## Ca$_4$O$_4$Br$_3$Cl (Cm)
HSE06+D3(BJ) results
formation energy: -2.30 eV per atom

## HfTaW$_2$Si$_2$ (Fmm2)
PET-OMat-S (machine-learned potential) results
formation energy: -0.36 eV per atom

## Ti$_6$RuTeSe (P$\bar{6}$)
revTPSS results
remark: doubtful: it includes the strain energy of another functional's geometry
formation energy: -0.58 eV per atom

## Sc5Hg4B8 (P-3m1)
r2SCAN results
formation energy: -0.67 eV per atom

## Ti$_5$AlSb$_2$ (I4/mcm)
r2SCAN results
formation energy: -0.57 eV per atom

## VWRhNi (Pmmm)
HSE06 results
formation energy: -0.18 eV per atom

## KCaUCl$_6$ (P$\bar{3}$1c)
r2SCAN+U results
formation energy: -2.41 eV per atom

## Li$_3$MnF$_5$ (P$\bar{1}$)
r2SCAN+U results
formation energy: -3.05 eV per atom

## BaSrPd4Si2 (P-6m2)
r2SCAN results
formation energy: -0.72 eV per atom

## SrCu$_2$O$_2$ (I4$_1$/amd)
rVV10 results
formation energy: -1.54 eV per atom

## TlCu$_2$AsS$_4$ (I$\bar{4}$2m)
r2SCAN+rVV10 results
formation energy: -0.20 eV per atom

## KMn$_2$AsTe (I4mm)
r2SCAN+rVV10 results
formation energy: -0.75 eV per atom

## Mg$_2$MnCl$_6$ (C2/m)
r2SCAN+rVV10 results
formation energy: -2.05 eV per atom

## Hf3S5 (P-1)
r2SCAN+rVV10 results
formation energy: -1.80 eV per atom

## C$_2$H$_3$N$_3$O$_5$SZn$_2$ (Pnma)
r2SCAN+rVV10 results
formation energy: -0.86 eV per atom

## CaZn$_5$S$_4$Se$_2$ (P3m1)
HSE06 results
remark: doubtful: it includes the strain energy of another functional's geometry
formation energy: -1.02 eV per atom